Q: What does r2SCAN give for Hf2CN (C2/m)?
A: The formation energy is -1.66 eV per atom.

Q: What does r2SCAN+rVV10+SOC give for Rb$_{2}$TiCl$_{4}$Br$_{2}$ (I4/mmm, #139) (remark: doubtful: it includes the strain energy of another functional's geometry)?
A: The formation energy is -2.10 eV per atom.

Task: estimate the HSE06 result for BiAuO$_{2}$ (P2$_{1}$/m, #11).
Answer: formation energy -0.67 eV per atom

Q: What does r2SCAN give for Bi2B8O15 (P-1)?
A: The formation energy is -2.35 eV per atom.

Task: estimate the r2SCAN+D3(BJ) result for ordered AlAs$_{0.8}$Sb$_{0.2}$ (Imm2, #44).
Answer: formation energy -0.51 eV per atom

Q: What does r2SCAN give for Mo$_{3}$Al$_{2}$Ge$_{4}$ (C2, #5)?
A: The formation energy is -0.22 eV per atom.

Q: What does r2SCAN+rVV10 give for CuAg2SbO4 (C2/m, no. 12)?
A: The formation energy is -0.92 eV per atom.

Task: estimate the r2SCAN result for Li$_{2}$NiO$_{3}$ (C2/m, #12).
Answer: formation energy -1.67 eV per atom